Zn2(O2)(SeO4)2 (space group P21/c)
functional: r2SCAN meta-GGA
mean Bader charge (Zn): 1.46 e
mean Bader charge (Se): 3.05 e
mean Bader charge (O): -0.90 e

Y3SiTe2 (space group Immm, no. 71)
functional: r²SCAN+rVV10
electrons per atom (filled shells, Y 4d): 2.1
band centre from the Fermi level (filled shells, Y 4d): -3.10 eV
electrons per atom (filled shells, Si 3p): 3.3
band centre from the Fermi level (filled shells, Si 3p): -1.94 eV
electrons per atom (filled shells, Te 5s): 1.6
band centre from the Fermi level (filled shells, Te 5s): -12.52 eV

MgRh3O6 (space group P2/m, no. 10)
functional: r2SCAN meta-GGA
states at the Fermi level: 0.38 per eV per atom

amorphous Si95Ti5 oxynitride with 16% N
functional: a learned potential
density: 2.432 g/cm³
number density: 71.877 atoms/nm³
mean coordination of the cations: 4.017

WMnRuGa (space group F-43m, no. 216)
functional: r2SCAN meta-GGA
mean Bader charge (W): 0.57 e
mean Bader charge (Mn): 0.05 e
mean Bader charge (Ru): -0.90 e
mean Bader charge (Ga): 0.28 e

Li2GaMoF8 (space group Cmmm, no. 65)
functional: r²SCAN+U
effective density of valence states at 300 K: 2.6e+20 per cm³
distance to the next valence band of its spin: 0.05 eV
distance to the valence top of the other spin: 2.82 eV

WBe22 (space group Fd-3m, no. 227), (111) surface plane, outermost layer 10 Be, subsurface 6 Be
functional: r2SCAN meta-GGA
work function: 4.95 eV

Zn2InTaN4 (space group Pmn2_1, no. 31)
functional: r2SCAN meta-GGA
elastic constant (C11): 258 GPa
elastic constant (C12): 123 GPa
elastic constant (C13): 112 GPa
elastic constant (C22): 233 GPa
elastic constant (C23): 104 GPa
elastic constant (C33): 248 GPa